Simulation summary

Crystal & Space group & Method & Remark & Total magnetic moment [μB per formula unit] \\
\hline
Ac2ScSiAs & P4/nmm & r²SCAN & the magnetic order is undecided & 0.00 \\
TaVO$_{5}$ & C2/c & r²SCAN+rVV10 & - & 0.00 \\
Ba$_{2}$SrMn$_{2}$O$_{8}$ & R$\bar{3}$m & LDA+U & another spin order may be lower & 4.00 \\
CrNiSe$_{2}$ & P$\bar{3}$1m & N12 & not the ground state & 2.35 \\
Ba2FeTaO6 & Fm-3m & MN15-L & not the ground state & 5.0 \\
CrMn$_{2}$GaN & P4/mmm & PBE & other calculations of this phase find no net moment & 2.35 \\
Co$_{2}$Cu$_{2}$InGa & P$\bar{6}$m2 & PBE & another spin order may be lower & 2.05 \\
Cu$_{3}$IrO$_{5}$ & P6$_{3}$/mmc & r²SCAN & the magnetic order is undecided & 1.30 \\
GdAg$_{3}$Br$_{6}$ & C2 & r²SCAN+rVV10 & - & 7.0 \\
chalcopyrite GaAlN$_{2}$ & - & HSE06+D3 & - & 0.00 \\
CuCdGaS3 & C2221 & r²SCAN+rVV10 & - & 0.00 \\
AgRhO3 & R-3 & r²SCAN & - & 0.00 \\
KCrSnS$_{4}$ & P2$_{1}$/m & r²SCAN+rVV10 & - & 0.00 \\
UO2(OH) & Cm & r²SCAN+rVV10 & - & 0.00 \\
RbInSb & P$\bar{3}$m1 & r²SCAN+rVV10 & - & 0.00 \\
Ba$_{2}$TiOF$_{6}$ & Cc & PBEsol & - & 0.00 \\